Computed values

1. ScAlSiO5 (Pnma): r²SCAN cell volume 382.7 Å³, number of atoms in the cell 32